FeAu2CrS4 in P-3m1 | HSE | calculated band gap 1.36 eV
Am2(C2O4)3·6H2O in No. 2 | r²SCAN+rVV10 | total magnetic moment per atom 0.16 Bohr magnetons per atom
RbBiHgCl6 in No. 163 | r²SCAN+rVV10 | Bi quadrupolar coupling constant CQ (absolute value) 7.10 MHz | highest nuclear quadrupole resonance frequency of bismuth 1.18 MHz | Vzz at the Cl nucleus -9.08 ×10²¹ V/m² | (Vxx − Vyy)/Vzz at the Cl site 0.58 | Cl quadrupolar coupling constant CQ (absolute value) 17.9 MHz | highest nuclear quadrupole resonance frequency of chlorine 9.45 MHz
RbBa4Sb3O in No. 140, hole carriers | HSE06 + spin-orbit coupling | S at carrier concentration 1e+18 cm⁻³ and T = 600 K 673 μV/K | S at carrier concentration 1e+19 cm⁻³ and T = 600 K 475 μV/K | S at carrier concentration 1e+20 cm⁻³ and T = 600 K 281 μV/K | S at carrier concentration 1e+21 cm⁻³ and T = 600 K 100 μV/K
MAX-phase Ti2AlN, +1% equibiaxial strain in (0001), other strain components zero | CHGNet 0.3.0 (machine-learned potential) | lowest zone-centre optic mode frequency (negative when imaginary) 45.78 cm⁻¹
Ca8Pt2In in No. 12 | r²SCAN | bulk modulus 33 GPa
Y5Si4 in No. 14, Y 3d core level, reference: yttrium, in space group 194 | r²SCAN | BE relative to EF 155.81 eV | chemical shift of the core level 0.01 eV | initial-state term of the binding energy shift ΔEB -0.16 eV | relaxation contribution to the binding energy shift 0.16 eV
high-temperature La2WO6, Yb atom occupying a La lattice site, 2a position with (x, y, z) = (0, 0.04, 0) | r²SCAN with HSE06 band edges | number of singly occupied orbitals in the +1 charge state 2 | number of singly occupied orbitals in the 0 charge state 1 | number of singly occupied orbitals in the -1 charge state 0.00
NaTb(SO4)2·H2O in No. 152, (10-10) face, outermost layer O, subsurface 3 O and, on the other side, outermost layer O, subsurface O and O | r²SCAN | mean surface excess energy per unit area 0.39 J/m2 | energy of occupied surface states above the valence band maximum 0.41 eV | lowest empty surface level below the bottom of the conduction band 0.39 eV | directionally averaged mean tensile surface stress f 0.5 N/m
La2Au2Sn in No. 127 | r²SCAN | electronic density of states at the Fermi level N(EF) 0.50 per eV per atom
CaRuCoSi2 in No. 119, Pt atom occupying a Co lattice site, 1 of 5 replaced | r²SCAN+rVV10 | density of states within about 0.4 eV of the Fermi energy 0.439 states/eV per atom
K4La3BiO8 in No. 166 | r²SCAN shifted to the HSE06 gap + spin-orbit coupling | n(0) 1.98 | electronic dielectric constant 3.91 | n at 589 nm 2.04 | long-wavelength refractive-index anisotropy 0.133 | optical birefringence at 589 nm 0.149 | Abbe number 20
LuMn2Sn2 in I4/mmm | GGA-PBEsol (remark: not the ground state) | average volume per atom 19.3 Å3/atom
K3Na3FeCl8 in C2/m | r²SCAN+U+rVV10 | conduction-band effective mass 27.00 m₀
BiInSe3 in No. 160, Fe atom occupying an In lattice site | r²SCAN+rVV10 with HSE06 band edges | zero-phonon line for hole capture in charge state -1 0.64 eV | dFC (hole capture, initial charge state -1) 0.16 eV | peak photon energy emitted if hole capture by the -1 charge state is radiative 0.48 eV | emission bandwidth at 300 K for hole capture by a center of charge -1 0.21 eV
YScSi2O7 in No. 5, calculated at 300 K | r²SCAN | grain-interior phonon thermal conductivity parallel to a at 100 nm grain size 5.5 W/mK | grain-interior phonon thermal conductivity parallel to b at 100 nm grain size 4.0 W/mK | lattice thermal conductivity along the c axis within a single 100 nm grain 5.0 W/mK